First-principles data

Calculations on K3CaV2O8 (C2/m) with HSE06 yield a largest sphere-integrated O moment magnitude of 0.41 Bohr magnetons.